Computed values

formula; symmetry; functional; hole polaron binding energy (Fröhlich model) [meV]; large-polaron binding energy for electrons [meV]
ErBiSe3; P21/m; r²SCAN; 34; 35